Calculated properties

Stillinger-Weber (force field) run on CdHg4ZnS6 (space group Cm) finished: unit cell volume (24 atoms) = 579.5 Å³
DFT (PBEsol) run on AgCl (space group P42/mnm) finished: conventional cell volume (8 atoms) = 213.1 Å³
r²SCAN+rVV10 run on TlLaIn2Cl6 (space group R3) finished: volume of the unit cell (hexagonal axes, 30 atoms) = 932.7 Å³
PET-OMat-S (machine-learned potential) run on HfZr3N4 (space group P-6m2) finished: unit cell volume = 96.35 Å³, number of atoms in the cell = 8